crystal, symmetry, theory, result
CaOCl, C2/m, HSE06+D3, volume of the unit cell (Z = 4) 238.7 Å³; volume per atom 19.89 Å³
Pb4STe3, "R3m, No. 160", r²SCAN, unit cell volume (hexagonal axes) 818.8 Å³; number of formula units Z 3
Cu2GaTe2Se, "Cc, No. 9", r²SCAN+rVV10, volume of the conventional unit cell (24 atoms) 582.0 Å³
AuCu2PS4, "I-42m, No. 121", optPBE-vdW, unit cell volume 306.1 Å³; number of atoms in the cell 16
ordered KTa0.5Nb0.5S3, "Pmm2, No. 25", GGA-PBE, volume of the conventional unit cell (10 atoms) 255.1 Å³
BaLaCu2As2, "P-3m1, No. 164", GGA-PBEsol, unit-cell volume 134.4 Å³; number of atoms in the cell 6
Na2AgCuTe2, "P-6m2, No. 187", GGA-PBEsol, volume of the conventional unit cell 148.1 Å³; number of formula units Z 1
Fe4Ru4AlSi7, "P-43m, No. 215", r²SCAN, conventional cell volume (Z = 1) 183.0 Å³; volume per atom 11.44 Å³
LiNbIrAl, "P42/mmc, No. 131", GGA-PBEsol, volume of the conventional unit cell 115.7 Å³; number of formula units Z 2
Cu3(BO3)2, P-1, r²SCAN+U+rVV10, conventional cell volume (Z = 1) 109.2 Å³
CsY3Zr5N9, "P3m1, No. 156", r²SCAN+rVV10, volume of the conventional unit cell (18 atoms) 250.2 Å³
Ca2Ag3USe6, "C2/m, No. 12", r²SCAN+rVV10, cell volume (24 atoms) 569.0 Å³; volume per atom 23.71 Å³